According to r2SCAN, a V6Mo5Fe(011) slab (Immm) has a surface energy σ of 3.07 J/m^2.
According to anisotropic Eliashberg theory in PBEsol, Na5C4S2 (Cmcm) has a Tc obtained by solving the anisotropic Eliashberg equations of 3.4 K.